- alpha-tungsten carbide: r²SCAN cell volume (2 atoms) 20.83 Å³, volume per atom 10.42 Å³
- LiRhP₂O₇ (P2₁, #4): r²SCAN cell volume 256.5 Å³, number of formula units Z 2
- BaMg2Te3 (C2/m): r²SCAN cell volume 919.7 Å³, number of formula units Z 4
- Na₂HgTe₂ (I4̄2d, #122): r2SCAN+rVV10 cell volume (20 atoms) 606.4 Å³, volume per atom 30.32 Å³
- ε-gallium selenide: LDA cell volume 188.0 Å³, number of formula units Z 4, volume per atom 23.50 Å³
- YHfSn (P4/nmm, #129): r²SCAN cell volume (6 atoms) 155.0 Å³
- FeSbS (P21/c): r²SCAN cell volume 197.4 Å³, number of atoms in the cell 12
- V₇Ge (Pm3̄, #200): r²SCAN cell volume 106.5 Å³, number of formula units Z 1, volume per atom 13.31 Å³
- Sr₃Ga₂O₆ (I4/mmm, #139): r²SCAN cell volume 299.0 Å³, number of atoms in the cell 22
- BaAgLiSe₂ (Cmme, #67): TM cell volume 486.4 Å³, number of atoms in the cell 20
- vacancy-ordered double perovskite Tl2ZrCl6 (Fm-3m): vdW-DF-cx cell volume 977.8 Å³, number of atoms in the cell 36, volume per atom 27.16 Å³
- ditungsten nitride (I4₁/amd, #141): LDA cell volume (12 atoms) 141.5 Å³, volume per atom 11.80 Å³
- TaNbV₂O₆ (R3, #146): r2SCAN+U cell volume (hexagonal axes) 339.0 Å³, number of formula units Z 3
- Al₇InO₁₂ (Pm, #6): SevenNet-0 (machine-learned potential) cell volume (20 atoms) 248.4 Å³, volume per atom 12.42 Å³
- V₆CrRu (Pm3̄, #200): r²SCAN cell volume 105.9 Å³, number of formula units Z 1
- LiCr₄Tc(CO)₂₀(C₂HNF₂)₃(CN)F₂ (P1, #1): r2SCAN+rVV10 cell volume (68 atoms) 896.9 Å³
- K₄Mn₃F₁₂ (I4/mmm, #139): PBE cell volume (Z = 2) 594.3 Å³
- Ti₆Pb₂O (P3̄m1, #164): PBEsol cell volume 145.2 Å³, number of atoms in the cell 9
- Cu₂Au₂O₅ (I4₁/a, #88): r2SCAN+U cell volume 424.8 Å³, number of formula units Z 4, volume per atom 11.80 Å³
- YTiRu₂ (P4/mmm, #123): r2SCAN+D3(BJ) cell volume (Z = 1) 66.32 Å³, volume per atom 16.58 Å³
- CaSWO₆ (P3, #143): HSE06 cell volume 123.8 Å³, number of formula units Z 1
- HfVO₄ (I4₁md, #109): PBE cell volume 273.1 Å³, number of formula units Z 4, volume per atom 11.38 Å³
- IrPd₂Al₃ (P4/mmm, #123): r²SCAN cell volume 83.64 Å³, number of formula units Z 1
- calcium hexaboride (Pm3̄m, #221): rVV10 cell volume 71.05 Å³, number of formula units Z 1